Computed values

Task: estimate the SevenNet-0 (machine-learned potential) result for FePt3 in P4/mmm.
Answer: conventional cell volume (Z = 1) 58.49 Å³ and volume per atom 14.62 Å³

Task: estimate the SCAN result for RuLaBa2O6 in C2/m.
Answer: cell volume (20 atoms) 311.4 Å³